Calculated properties

SrEuCN₂Cl₂ (space group Cm)
functional: r2SCAN
site moments (Eu): 6.78 μB

Co-Ni compound Co₁₁Ni₄ (space group P4₂/mnm)
functional: r2SCAN
site moments (Ni): 0.73 μB

Mn3NiAs4 (space group P2/m)
functional: r2SCAN
site moments (Ni): -0.35 μB

EuPt2(SO4)4 (space group C2/m)
functional: r2SCAN
site moments (Eu): 6.21 μB

Cr-Fe-Rh compound CrFe₅Rh₆ (space group Immm)
functional: r2SCAN
site moments (Cr): -3.31 μB

Tl₃Ce₃NpS₈ (thallium cerium neptunium sulfide) (space group R-3m)
functional: r2SCAN+rVV10
site moments (Np): 2.98 μB

Ni-Zn-Al compound Ni₆ZnAl (space group P-6m2)
functional: r2SCAN
site moments (Al): -0.03 μB

Tl₂BiW₃O₁₂ (thallium bismuth tungsten oxide) (space group R-3m)
functional: r2SCAN
site moments (Bi): 0.09 μB

Fe-Rh compound Fe₅Rh (space group Cmmm)
functional: r2SCAN
site moments (Rh): 0.93 μB

PbNpF₆ (lead neptunium fluoride) (space group Fm-3m)
functional: r2SCAN
site moments (Np): 2.58 μB

MnCoPdAl (space group F-43m)
functional: r2SCAN
site moments (Mn): 3.63 μB
site moments (Co): 1.44 μB
site moments (Pd): 0.25 μB
site moments (Al): -0.09 μB

Sc4AuGeC2 (space group P-6m2)
functional: r2SCAN
site moments (Au): 0.03 μB

Nb-V-Fe compound NbV₄Fe₅ (space group P4/mmm)
functional: r2SCAN
site moments (Nb): -0.19 μB

UCr2Si2 (space group I4/mmm)
functional: r2SCAN
site moments (U): 2.25 μB

TlSrNpBr₆ (thallium strontium neptunium bromide) (space group P-31c)
functional: r2SCAN+U
site moments (Np): 3.78 μB

MnSnTe4 (space group P2/m)
functional: r2SCAN+rVV10
site moments (Mn): 3.66 μB

Mn-Co-Al compound MnCo₅Al₆ (space group Cmmm)
functional: r2SCAN
site moments (Mn): 3.14 μB

Y₃VB₇ (yttrium vanadium boride) (space group Cmcm)
functional: r2SCAN
site moments (V): -0.06 μB

Tl₃CrBr₆ (thallium chromium bromide) (space group P2₁/c)
functional: r2SCAN+U+rVV10
site moments (Cr): 2.92 μB

LaYSb (lanthanum yttrium antimonide) (space group I4/mmm)
functional: r2SCAN+rVV10
site moments (La): 0.34 μB
site moments (Y): 0.48 μB
site moments (Sb): -0.04 μB

MnTaTe₄ (manganese tantalum telluride) (space group P-3m1)
functional: r2SCAN+rVV10
site moments (Mn): 3.56 μB
site moments (Ta): 0.09 μB

RbLiPaCl₆ (rubidium lithium protactinium chloride) (space group P-31c)
functional: r2SCAN+rVV10
site moments (Pa): 0.93 μB

BiAg₂TeO₆ (space group R-3)
functional: r2SCAN
site moments (Ag): 0.08 μB
site moments (Bi): 0.04 μB
site moments (O): 0.08 μB

Y-Co-Ga compound Y₄CoGa₃ (space group Pmm2)
functional: r2SCAN
site moments (Co): 1.60 μB